Simulation summary

Cr2TiO5 in Cmcm, #63 by r²SCAN+SOC -> orbital magnetic moment of chromium with spins along the b axis -0.026 μB, orbital magnetic moment of titanium with spins along the b axis -0.002 μB, m_orb(Cr) for M ∥ a -0.025 μB, m_orb(Ti) for M ∥ a -0.002 μB
K4Nb2Si8O23 in P-1 by r2SCAN meta-GGA -> convex hull distance ΔE_hull 0.0 meV per atom, cohesive energy per atom 6.12 eV per atom, ρ_calc 2.90 g/cc
cobalt yellow (K3Co(NO2)6) by r²SCAN+U -> EFG Vzz (Co) 0.00 ×10²¹ V/m², EFG Vzz (N) -7.98 ×10²¹ V/m², nitrogen electric field gradient (EFG) asymmetry parameter 0.30, N quadrupolar coupling constant CQ (absolute value) 3.95 MHz, position of the highest-frequency peak in the nitrogen NQR spectrum 3.26 MHz, EFG Vzz (O) -20.9 ×10²¹ V/m²
Sr4PdZn3 in Pmm2, #25 by r2SCAN meta-GGA -> E_form -0.3 eV per atom
ZrRh7 in Fm-3m, #225 by r2SCAN meta-GGA -> EFG Vzz (Zr) 0.00 ×10²¹ V/m²
LaRu2AlC in Cmcm, #63 by r2SCAN meta-GGA -> shear modulus 55.2 GPa, Young modulus 147 GPa, Poisson's ratio (μ) 0.33, ρ_calc 7.52 g/cc, bulk modulus under hydrostatic loading 145 GPa, universal anisotropy index A^U 0.43
Ge(100) (Fd-3m) deposited on Bi2TeO5(100) (Aem2) by r²SCAN+rVV10 -> work of separation (WoS) 0.761 J/m^2, shortest distance across the interface 1.92 angstrom, interface dipole barrier 1.38 eV
LaTa3O9 in C2/m, La on Ta's site, site 4i at 0.25 0 0.73, in the growth that favours it most by r²SCAN with HSE06 band edges -> E_f(q = +1, EF = E_VBM) 4.29 eV, E_f(q = -2, EF = E_VBM) 7.11 eV
K3Cr2Br9 in P63/m by r²SCAN+U+rVV10 -> E_form -1.4 eV per atom
LaRuIrB2 in I-4m2, #119 by r2SCAN meta-GGA -> Ru quadrupolar coupling constant CQ (absolute value) 165 MHz, position of the highest-frequency peak in the ruthenium NQR spectrum 49.4 MHz, EFG Vzz (B) 1.27 ×10²¹ V/m², boron electric field gradient (EFG) asymmetry parameter 0.04, B quadrupolar coupling constant CQ (absolute value) 1.25 MHz, position of the highest-frequency peak in the boron NQR spectrum 0.625 MHz
glassy In0.47Sn0.31Si0.22O1.76 by r²SCAN+rVV10 (remark: a learned potential made the glass) -> density d 5.77 g/cc
CdTe/Hg0.5Zn0.0625Mg0.4375Te on CdTe(110) by HSE06+SOC -> electron barrier from CdTe into Hg0.5Zn0.0625Mg0.4375Te -0.235 eV, hole barrier from CdTe into Hg0.5Zn0.0625Mg0.4375Te 0.013 eV, calculated band gap of CdTe 1.266 eV, calculated band gap of Hg0.5Zn0.0625Mg0.4375Te 1.044 eV